Task: estimate the HSE06 result for orthorhombic HgAu2GeTe4 (space group I222).
Answer: calculated minimum direct band gap 0.06 eV

As measured, ScYO3 (amorphous) has a static permittivity of 17 (film).
Q: What does r2SCAN give for monoclinic ScYO3 (space group Cm)?
A: The ε(0) is 34.9.

Task: estimate the r2SCAN result for tetragonal Cs2EuF6 (space group I4/mmm).
Answer: density ρ 4.37 g/cm^3 and cohesive energy 4.06 eV per atom

Q: What does PBE give for the (001) facet of monoclinic Ni3Al4 (space group C2/m) (d_slab = 9.1 Å)?
A: The ⟨dNN⟩ is 2.397 Å, the slab thickness d between the centres of the outermost atoms is 7.473 Å and the min. internuclear distance is 2.359 Å.